Computed values

Compound; Symmetry; Method; Result
BaMg2MnTe4; Cmcm; r²SCAN; average manganese spin moment with its induced spin polarisation included 4.9 Bohr magnetons
F4MoNa; P2_1/c; r2SCAN+U; average molybdenum spin moment with its induced spin polarisation included 3 Bohr magnetons
Cu3O4Sr; Pm-3n; r²SCAN; average copper spin moment with its induced spin polarisation included 0.72 Bohr magnetons
Ba3CrO9Sb2; P-3m1; r²SCAN; average chromium spin moment with its induced spin polarisation included 3.53 Bohr magnetons
CuMg3O4; Cmmm; r2SCAN+U; average copper spin moment with its induced spin polarisation included 1 Bohr magnetons
O4Ti2V; Fdd2; r2SCAN+U; "average titanium spin moment with its induced spin polarisation included 1 Bohr magnetons; average vanadium spin moment with its induced spin polarisation included 3 Bohr magnetons"
CeCoO3; Cmcm; r2SCAN+U; average cobalt spin moment with its induced spin polarisation included 3 Bohr magnetons
Cl2H6N2Ni; C2/m; r2SCAN+U+rVV10; average nickel spin moment with its induced spin polarisation included 2 Bohr magnetons
BaCoNd2O5; Immm; r²SCAN; average cobalt spin moment with its induced spin polarisation included 2.91 Bohr magnetons
ScCrRh6; P4/mmm; r²SCAN; average chromium spin moment with its induced spin polarisation included 1.76 Bohr magnetons
MgO4Ti2; I4_1/a; r2SCAN+U; average titanium spin moment with its induced spin polarisation included 1 Bohr magnetons
NaO2Ru; C2/m; r²SCAN; average ruthenium spin moment with its induced spin polarisation included 1 Bohr magnetons
Al2Cl8Ti; P2_1/c; r2SCAN+U+rVV10; average titanium spin moment with its induced spin polarisation included 2 Bohr magnetons
EuKPSe4; P2_1/m; r2SCAN+U; average europium spin moment with its induced spin polarisation included 6.97 Bohr magnetons
MnPtF6; R-3; r2SCAN+U; average manganese spin moment with its induced spin polarisation included 5 Bohr magnetons
C14H12CuN4O4; P21/c; r2SCAN+rVV10; average copper spin moment with its induced spin polarisation included 1 Bohr magnetons
NbTi2; I4/mmm; r²SCAN; average titanium spin moment with its induced spin polarisation included 1.29 Bohr magnetons
AgEuLuTe3; Cmcm; r2SCAN+U; average europium spin moment with its induced spin polarisation included 6.97 Bohr magnetons
K2NaMoF6; Fm-3m; r2SCAN+U; average molybdenum spin moment with its induced spin polarisation included 3 Bohr magnetons
Cs3IrO6Rb2; C2/m; r²SCAN; average iridium spin moment with its induced spin polarisation included 1.97 Bohr magnetons
FeMgO6Sr2; Fm-3m; r²SCAN; average iron spin moment with its induced spin polarisation included 3.99 Bohr magnetons
CsPb2MnBr8; P-1; r²SCAN; average manganese spin moment with its induced spin polarisation included 3.99 Bohr magnetons
CuC2O2N2H10Cl2; P-1; r2SCAN+rVV10; average copper spin moment with its induced spin polarisation included 1 Bohr magnetons
Ba2FeO6Ru; Fm-3m; r²SCAN; "average iron spin moment with its induced spin polarisation included 4.66 Bohr magnetons; average ruthenium spin moment with its induced spin polarisation included 2.82 Bohr magnetons"
CuLi2O7P2; C2/c; r2SCAN+U; average copper spin moment with its induced spin polarisation included 1 Bohr magnetons
SeV; P6_3/mmc; r²SCAN; average vanadium spin moment with its induced spin polarisation included 2.73 Bohr magnetons
RhPd5Pt4; C2/m; r²SCAN; average rhodium spin moment with its induced spin polarisation included 1.2 Bohr magnetons
tetragonal spinel Cr2NiO4; -; r²SCAN; "average nickel spin moment with its induced spin polarisation included 1.88 Bohr magnetons; average chromium spin moment with its induced spin polarisation included 2.89 Bohr magnetons"
B2MnO6Sr2; R-3m; r2SCAN+U; average manganese spin moment with its induced spin polarisation included 5 Bohr magnetons
CoGaRuY2; Imm2; r²SCAN; average cobalt spin moment with its induced spin polarisation included 1.51 Bohr magnetons
Ga2MnSTe3; P1; r2SCAN+rVV10; average manganese spin moment with its induced spin polarisation included 5 Bohr magnetons
Mn2Sb2Sr; P-3m1; r²SCAN; average manganese spin moment with its induced spin polarisation included 4.73 Bohr magnetons